Simulation summary

Calculations on CaPb3Ge2O8 (C2) (under uniaxial strain of +1% in the [010] direction, other dimensions fixed) with GGA-PBEsol yield an energy relative to the unstrained structure of 0.508 meV atom⁻¹ and a uniaxial stress (+ tensile, − compressive) of 1.055 GPa.
Calculations on La2Pt2SiGe3 (Amm2) (-3% uniaxial strain along [001]) with r2SCAN meta-GGA (remark: doubtful) yield an energy relative to the unstrained structure of 7.825 meV atom⁻¹.
With SevenNet-0 (machine-learned potential), we obtain for Rb2NbBr2I4 (C2/m) (under uniaxial strain of +1.5% in the [100] direction, other dimensions fixed) an energy relative to the unstrained structure of 0.299 meV atom⁻¹ and a uniaxial stress (+ tensile, − compressive) of 0.147 GPa.
Calculations on Cd4SeTeS2 (Amm2) (+1.6% (100) biaxial strain, out-of-plane dimension fixed) with Stillinger-Weber (force field) yield an energy relative to the unstrained structure of 5.554 meV atom⁻¹ and an average of the two in-plane principal stresses (tension taken as positive) of 1.967 GPa.
With rVV10, we obtain for C5Cl3MnO5Sn (P21/c) (-2% (001) biaxial strain) an energy relative to the unstrained structure of 1.219 meV atom⁻¹ and an average of the two in-plane principal stresses (tension taken as positive) of -0.539 GPa.
Calculations on BaCa2P2 (P-3m1) (+3% uniaxial strain along [11-20]) with rev-vdW-DF2 yield an energy relative to the unstrained structure of 4.611 meV atom⁻¹ and a uniaxial stress (+ tensile, − compressive) of 1.600 GPa.
With PET-OMat-S (machine-learned potential), we obtain for orthorhombic palladium monosilicide (under uniaxial strain of -3.6% in the [001] direction) an energy relative to the unstrained structure of 6.266 meV atom⁻¹ and a uniaxial stress (+ tensile, − compressive) of -3.866 GPa.
With GGA-PBEsol, we obtain for MgZn4Se3Te2 (Cm) (+2% (001) biaxial strain, out-of-plane dimension fixed) an energy relative to the unstrained structure of 7.413 meV atom⁻¹ and an average of the two in-plane principal stresses (tension taken as positive) of 2.249 GPa.
Calculations on B19 TiPd (Pmma) (under uniaxial strain of -0.5% in the [001] direction) with MACE-MPA-0 (machine-learned potential) yield an energy relative to the unstrained structure of 0.191 meV atom⁻¹ and a uniaxial stress (+ tensile, − compressive) of -0.781 GPa.
With PET-OMAD-S (machine-learned potential), we obtain for Y3Rh2Ag (P4/mmm) (-0.75% (001) biaxial strain) an energy relative to the unstrained structure of 0.903 meV atom⁻¹ and an average of the two in-plane principal stresses (tension taken as positive) of -0.945 GPa.
Calculations on Hg6S4SeTe (P3m1) (under uniaxial strain of -3% in the [11-20] direction, other dimensions fixed) with r2SCAN meta-GGA yield an energy relative to the unstrained structure of 5.712 meV atom⁻¹ and a uniaxial stress (+ tensile, − compressive) of -2.182 GPa.
With GGA-PBEsol, we obtain for Ga4AlAs3Sb2 (Imm2) (+1.5% (100) biaxial strain, out-of-plane dimension fixed) an energy relative to the unstrained structure of 4.771 meV atom⁻¹ and an average of the two in-plane principal stresses (tension taken as positive) of 2.071 GPa.
With PET-OMat-S (machine-learned potential), we obtain for LiCd2InSe4 (I-42m) (+3% (001) biaxial strain, out-of-plane dimension fixed) an energy relative to the unstrained structure of 11.46 meV atom⁻¹ and an average of the two in-plane principal stresses (tension taken as positive) of 2.022 GPa.
With r2SCAN+D3(BJ), we obtain for SnTeS4 (P2/m) (+4.5% [100]/[010] shear strain) an energy relative to the unstrained structure of 1.375 meV atom⁻¹ and a shearing stress of 0.409 GPa.
With PET-MAD-S 1.6 (machine-learned potential), we obtain for GaAlSb2 (R3m) (+2.4% (0001) biaxial strain) an energy relative to the unstrained structure of 11.10 meV atom⁻¹ and an average of the two in-plane principal stresses (tension taken as positive) of 2.468 GPa.